Computed values

Formula	Symmetry	Method	Result
Au1 Cd1 Cs1 S2	Cmme, no. 67	DFT-HSE06	calculated smallest direct gap 3.50 eV
GaP(110)/BeTe(110) stack	-	r2SCAN+rVV10 with dielectric-dependent hybrid r2SCAN band edges	valence band offset of the film with respect to the substrate -0.19 eV
Cr2 Ge2 Th1	I4/mmm, no. 139	DFT-r2SCAN	magnitude of the Cr spin magnetic moment with spin-orbit coupling 3.18 Bohr magnetons
NaAl2Br8	C2/m	r2SCAN+rVV10	cohesive energy per atom 3.04 eV per atom; crystallographic density Dx 3.41 g cm⁻³